DFT results

MgZrAs2Se6 (P21/c) by r²SCAN+rVV10 → cell volume (Z = 4) 1017 Å³
ZrSeS (P-3m1) by rev-vdW-DF2 → volume of the conventional unit cell (6 atoms) 142.7 Å³
MnFe3O2N3 (P3m1) by r2SCAN → cell volume V (9 atoms) 100.9 Å³
SnI4 (P2/c) by vdW-DF-cx → cell volume V 372.8 Å³, number of atoms in the cell 10